When Gd2SiAt2 (space group P-3m1) is calculated with r²SCAN+rVV10, the mean Bader atomic volume of gadolinium is 19.3 Å³, the mean Bader atomic volume of silicon is 35.1 Å³ and the mean Bader atomic volume of astatine is 49.4 Å³.
When TaW (space group Fd-3m, #227) is calculated with r2SCAN, the D(EF) with spin-orbit interaction is 0.77 per eV per atom and the cohesion energy calculated with SO coupling is 7.62 eV per atom.
When BaTm2S4(001) surface (space group Pnma, #62) (outermost layer S, subsurface BaS, from the bulk band edges) is calculated with r²SCAN+rVV10 (remark: 4f levels left out), the surface EA is 3.73 eV.
We ran r2SCAN on MnNi2Al3 (space group Cmmm, #65) and found that its calculated bandgap is 0.00 eV.
When hexagonal TaB2 (0001) covered by cubic ZrIr3 (111) is calculated with r²SCAN+rVV10, the work per unit area to separate the interface into two free surfaces is 5.81 J m-2, the shortest interfacial contact distance is 2.56 Å and the contact potential difference Φ(film) − Φ(substrate) is -0.137 eV.
We ran r2SCAN on largely disordered LuPt on amorphous HfO2 with 7 O/nm² between them (remark: a learned potential made the glass; this method failed its lab check) and found that its effective workfunction Φ_eff is 3.848 eV.
We ran r2SCAN on a vacancy of Ga next to interstitial F in wurtzite GaN (space group P63mc) (remark: v_Ga–F_i can rearrange into a lower defect) and found that its metastable (2-/3-) defect level above the top of the valence band is 2.20 eV.
We ran r²SCAN+rVV10 on trigonal BaMg2P2 (0001) covered by cubic SrTiO3 (110) and found that its work per unit area to separate the interface into two free surfaces is 0.854 J m-2, its shortest interfacial contact distance is 1.97 Å and its interfacial dipole energy is 0.132 eV.
We ran r2SCAN on Mg2CuIn (space group I4/mmm, #139) and found that its color coordinate L* is 91, its CIELAB a* is -2, its yellowness (b*) is 1 and its CIELAB chroma C* is 3.
When Cs2TiSe2S (space group P-1) is calculated with r²SCAN+rVV10, the density of states effective mass for electrons is 12 m_e, the 300 K effective density of conduction-band states NC is 1e+21 cm⁻³, the energy separation between the two lowest conduction bands is 0.72 eV, the valence-band hole effective mass is 7.4 m_e, the hole DOS effective mass is 8.2 m_e and the NV (300 K) is 5.9e+20 cm⁻³.
We ran r2SCAN on YbMn2As2 (space group P-3m1) and found that its As quadrupolar coupling magnitude is 2.50 MHz and its max. NQR freq. (As) is 1.25 MHz.
We ran PBEsol on a neutral Se vacancy (next to 3 Li, 2 Mn and 1 Sc) in Li2ScMnSe4 (space group P2/m) (32-atom cell, from the pure elements) and found that its formation energy is 1.66 eV.